{"formula": "LiGaGe-type LiZnSb", "xc": "r²SCAN", "unit cell volume [Å³]": 121.7, "number of formula units Z": 2}
{"formula": "CaC2", "sg": "P2", "xc": "r²SCAN", "unit cell volume (Z = 4) [Å³]": 194.6}
{"formula": "InScTe₃", "sg": "Cm, No. 8", "xc": "LDA", "unit cell volume [Å³]": 293.8, "number of atoms in the cell": 10, "volume per atom [Å³]": 29.38}
{"formula": "Sc₃Bi₂Te", "sg": "P6₃/mmc, No. 194", "xc": "r2SCAN+rVV10", "unit cell volume [Å³]": 316.0, "number of formula units Z": 2}
{"formula": "LaNbS₄", "sg": "I-4m2, No. 119", "xc": "MACE-MPA-0 (machine-learned potential)", "unit cell volume [Å³]": 345.8, "number of formula units Z": 2}
{"formula": "La₂TaVO₆", "sg": "P2₁/c, No. 14", "xc": "r²SCAN", "unit cell volume [Å³]": 258.2, "number of atoms in the cell": 20, "volume per atom [Å³]": 12.91}
{"formula": "InAl₃O₆", "sg": "R-3, No. 148", "xc": "LDA", "unit cell volume (hexagonal axes) [Å³]": 295.5, "number of formula units Z": 3}
{"formula": "Co₈Al₃C", "sg": "P422, No. 89", "xc": "PET-OMat-S (machine-learned potential)", "unit cell volume (Z = 1) [Å³]": 136.5}
{"formula": "CoSbS", "sg": "P213", "xc": "r2SCAN+rVV10", "unit cell volume [Å³]": 196.1, "number of atoms in the cell": 12}
{"formula": "ZrTiPt2Si2", "sg": "Pmc21", "xc": "r²SCAN", "unit cell volume [Å³]": 187.0, "number of atoms in the cell": 12}
{"formula": "MnCo₄", "sg": "I4/m, No. 87", "xc": "MEAM (force field)", "unit cell volume (Z = 2) [Å³]": 111.5, "volume per atom [Å³]": 11.15}
{"formula": "W₄NiP₅", "sg": "P6₃/mmc, No. 194", "xc": "r²SCAN", "unit cell volume (20 atoms) [Å³]": 281.0}
{"formula": "AlIr2Sn2", "sg": "P-3m1", "xc": "r2SCAN+SOC", "unit cell volume (Z = 1) [Å³]": 90.56}
{"formula": "TlBa₂Br₅", "sg": "I4/mcm, No. 140", "xc": "r2SCAN+rVV10", "unit cell volume (Z = 4) [Å³]": 1086, "volume per atom [Å³]": 33.95}
{"formula": "CsUO2(PO4)", "sg": "P4/nmm", "xc": "GGA-PBE", "unit cell volume (Z = 2) [Å³]": 378.0}
{"formula": "Pd₁₂InSn₂", "sg": "I4/m, No. 87", "xc": "GGA-PBEsol", "unit cell volume (Z = 2) [Å³]": 462.4}